r2SCAN + SOC predicts that electron transport in Na8SnSi6O18 [R-3m, #166] has a highest power factor over relaxation time (300 K) of 2.9 ×10¹⁰ W/(m K² s), a highest power factor over relaxation time (600 K) of 7.9 ×10¹⁰ W/(m K² s) and a highest power factor over relaxation time (900 K) of 14 ×10¹⁰ W/(m K² s).

DFT (r2SCAN) predicts that BeZnSi2As4 [I-4, #82] (remark: without LO-TO splitting) has a highest zone-center phonon frequency of 509 cm-1.

DFT (r2SCAN) predicts that TiMnFe2Ir2Al2 [C2, #5] has a shear modulus of 73.0 GPa, a Young's modulus of 191 GPa, a Poisson ratio of 0.31, a density of 10.1 g/cm³, a hydrostatic bulk modulus of 163 GPa and a universal anisotropy index of 4.9.

r2SCAN+D3(BJ) predicts that W2SSe3 [P3m1, #156] has an energy relative to the Imm2 order of 3.696 meV/atom.

hybrid DFT (HSE06) gives LaMn4P12 [Im-3, #204] a computed band gap of 0.00 eV.

DFT (r2SCAN) predicts that CrB-type YSi has a root-mean-square Fermi velocity of 5.02 10⁵ m/s, a plasma frequency along a of 2.05 eV, a plasma frequency along b of 2.83 eV and a plasma frequency along c of 5.57 eV.

r2SCAN+U gives NaFeTi3O8 [Cm, #8] an energy above hull of 1 meV/atom and a density of 4.00 g/cm³. Experiment gives NaFeTi3O8 (freudenbergite, C2/m) a density of 3.97 g/cm³ (calculated from X-ray cell).

r2SCAN+rVV10 with HSE06 band edges gives a nitrogen dopant on a tellurium site (N_Te) in Ag2ZnSiTe4 [I-4, #82] (in the growth regime where the defect forms most readily) a formation energy with Fermi level at valence band top (charge 0) of 3.76 eV and a formation energy with Fermi level at valence band top (charge -1) of 3.81 eV.